DFT results

At the HSE level, Tl₂PdSe₂ (space group Pbam) shows a conventional cell volume (Z = 2) of 264.8 Å³.
At the r²SCAN level, TiAl₅ (space group P6₃22) shows a conventional cell volume (Z = 2) of 191.5 Å³.
At the MACE-MPA-0 (machine-learned potential) level, La₈Sb₄AsS₃ (space group C2/m) shows a conventional cell volume of 984.2 Å³ and a number of atoms in the cell of 32.
At the r²SCAN+rVV10 level, Fe8SnSe18 (space group P-1) shows a conventional cell volume of 938.0 Å³ and a number of atoms in the cell of 54.
At the GGA-PBEsol level, cubic perovskite LaGaO₃ shows a conventional cell volume of 57.79 Å³, a number of atoms in the cell of 5 and a volume per atom of 11.56 Å³.
At the GGA-PBEsol level, TiIr₂Ga (space group Fm3̄m) shows a conventional cell volume (Z = 4) of 227.0 Å³.
At the GGA-PBE level, Er₄Rh₇Sn₆ (space group Im3̄m) shows a conventional cell volume (Z = 2) of 668.8 Å³.
At the DFT-LDA level, ordered In₀.₂₅Ga₀.₇₅As (space group Pmm2) shows a conventional cell volume of 187.8 Å³, a number of atoms in the cell of 8 and a volume per atom of 23.48 Å³.
At the r²SCAN level, Ca₂Cu₄SbAs₃ (space group P4̄m2) shows a conventional cell volume of 185.7 Å³ and a number of formula units Z of 1.
At the rVV10 level, Pb₂In₂S₃Po₂ (space group P3̄m1) shows a conventional cell volume of 263.8 Å³ and a number of atoms in the cell of 9.
At the r²SCAN level, Y₂NiGe (space group P2₁/m) shows a conventional cell volume (8 atoms) of 173.8 Å³.
At the SevenNet-0 (machine-learned potential) level, InTi₃Ag₂ (space group P4/mmm) shows a conventional cell volume (Z = 1) of 109.6 Å³ and a volume per atom of 18.27 Å³.
At the MACE-MPA-0 (machine-learned potential) level, CuSn₄ (space group Ccce) shows a conventional cell volume of 492.9 Å³, a number of formula units Z of 4 and a volume per atom of 24.65 Å³.
At the GGA-PBEsol level, CoCuAuNi₂ (space group P4mm) shows a conventional cell volume of 119.8 Å³, a number of atoms in the cell of 10 and a volume per atom of 11.98 Å³.
According to r²SCAN-L, Al₄CoNi (space group P2/m) has a conventional cell volume of 76.33 Å³ and a number of atoms in the cell of 6.
At the HSE12 level, Li3LuAs2 (space group P-3m1) shows a conventional cell volume of 101.0 Å³ and a number of atoms in the cell of 6.
At the MS-B86bl level, Ta3Si2 (space group P4/mbm) shows a conventional cell volume (Z = 2) of 155.8 Å³.
At the r²SCAN+D4 level, BiTeBr (space group P3m1) shows a conventional cell volume (3 atoms) of 106.8 Å³.
At the MACE-MPA-0 (machine-learned potential) level, RbKLa₂Mg₄O₈ (space group I4/mmm) shows a conventional cell volume of 508.3 Å³ and a number of formula units Z of 2.
At the PBEsol+D3(BJ)-ATM level, In₂GaAlO₆ (space group P6̄m2) shows a conventional cell volume of 111.0 Å³ and a number of formula units Z of 1.
At the SevenNet-l3i5 (machine-learned potential) level, SbB₃P₂As₂ (space group P3m1) shows a conventional cell volume (Z = 1) of 125.4 Å³ and a volume per atom of 15.68 Å³.
According to revPBE, GeSb₂Se₂Te₂ (space group I4̄m2) has a conventional cell volume of 436.9 Å³ and a number of formula units Z of 2.
At the r²SCAN+rVV10 level, TiPtPd₂ (space group P4/mmm) shows a conventional cell volume of 59.07 Å³ and a number of atoms in the cell of 4.
At the r²SCAN+rVV10 level, Sr₂NbO₄ (space group I4/mmm) shows a conventional cell volume (Z = 2) of 202.7 Å³ and a volume per atom of 14.48 Å³.
At the r²SCAN+rVV10 level, C₄H₁₀O₂SSn (space group Pnma) shows a conventional cell volume of 774.7 Å³ and a number of formula units Z of 4.
At the r²SCAN level, Rh₂Pt₂Zn (space group C2/m) shows a conventional cell volume (Z = 2) of 142.7 Å³.
At the ωB97X level, chalcopyrite MgSnSb₂ shows a conventional cell volume (Z = 4) of 553.7 Å³.
According to r²SCAN, SrScSn (space group P4/nmm) has a conventional cell volume (6 atoms) of 188.7 Å³.
According to GGA-PBEsol, In₅AlAs₆ (space group P31m) has a conventional cell volume of 326.1 Å³ and a number of atoms in the cell of 12.
At the r²SCAN+rVV10 level, KTi4S8 (space group I4/m) shows a conventional cell volume (Z = 2) of 523.4 Å³.
According to r²SCAN, V₈Ga₂PbSi (space group I4/mmm) has a conventional cell volume of 341.2 Å³ and a number of atoms in the cell of 24.
At the PET-OMat-S (machine-learned potential) level, rock-salt SnSe (space group Fm-3m) shows a conventional cell volume (8 atoms) of 222.2 Å³.